MgAgAs-type ScAuSn by r²SCAN → mean Bader basin volume (Sc) 12.0 Å³, mean Bader basin volume (Au) 29.0 Å³, mean Bader basin volume (Sn) 26.6 Å³
Ac$_{2}$AuP$_{2}$O [C2/m] by r²SCAN → mean Bader basin volume (Ac) 23.5 Å³, mean Bader basin volume (Au) 25.6 Å³, mean Bader basin volume (P) 25.5 Å³, mean Bader basin volume (O) 15.0 Å³
Ba$_{2}$CaYCo$_{8}$O$_{14}$ [P1] by r2SCAN+U → mean Bader basin volume (Ba) 24.6 Å³, mean Bader basin volume (Ca) 11.7 Å³, mean Bader basin volume (Y) 12.4 Å³, mean Bader basin volume (Co) 10.4 Å³, mean Bader basin volume (O) 14.1 Å³
VPd9Zn2 [P4/mmm] by r²SCAN → mean Bader basin volume (V) 9.8 Å³, mean Bader basin volume (Pd) 15.7 Å³, mean Bader basin volume (Zn) 11.3 Å³